DFT results

r2SCAN run on orthorhombic AsPO4 [Pnma], O 1s level, reference: IrO2, in space group 136 finished: EB referred to the valence-band maximum (VBM) = 529.47 eV, BE shift = -0.53 eV, core-level shift excluding final-state screening = -3.02 eV, final-state contribution to the core-level shift = 2.49 eV
HSE06 run on tetradymite-type Bi2Te2Se [R-3m], Te 3d5/2 level finished: EB referred to the valence-band maximum (VBM) = 568.97 eV
HSE06 run on rhombohedral CdInPS [R3m], In 3d5/2 level finished: EB referred to the valence-band maximum (VBM) = 440.99 eV
r2SCAN run on BiO2 [C2/c], Bi 4f core level, reference: bismuth, in space group 166 finished: EB referred to the valence-band maximum (VBM) = 156.63 eV, BE shift = -0.37 eV, core-level shift excluding final-state screening = -1.44 eV, final-state contribution to the core-level shift = 1.08 eV